Calculated properties

[r2SCAN meta-GGA] MgRu2P2 (I4/mmm): mean imaginary part of the interband dielectric function from 800 to 2500 nm = 16